DFT results

Within PBEsol, Li2BiPO6 (space group R3, no. 146) is found to have a unit cell volume (hexagonal axes, Z = 3) of 307.4 Å³.
TcAlGe (space group C2/c) was studied in r2SCAN, where its conventional cell volume (Z = 4) equals 170.2 Å³.
orthorhombic V2O5 (space group Pmmn, no. 59) was studied in LAK, where its volume of the unit cell equals 177.8 Å³ and its number of atoms in the cell equals 14.
Within HSE06, KMgCuS2 (space group P2/c, no. 13) is found to have a volume of the conventional unit cell (10 atoms) of 243.0 Å³.
ZnTiF6 (space group P-1, no. 2) was studied in PBEsol, where its conventional cell volume equals 110.4 Å³ and its number of formula units Z equals 1.
RhAl2Cu2 (space group P4/m) was studied in PBEsol, where its cell volume V (10 atoms) equals 129.2 Å³ and its volume per atom equals 12.92 Å³.
Within r2SCAN, ordered In0.5GaAl0.5NAs (space group Cm, no. 8) is found to have a unit-cell volume (16 atoms) of 273.0 Å³ and a volume per atom of 17.06 Å³.
Within PBE, Li7ZnSi (space group P-3m1, no. 164) is found to have a conventional cell volume of 281.9 Å³ and a number of atoms in the cell of 18.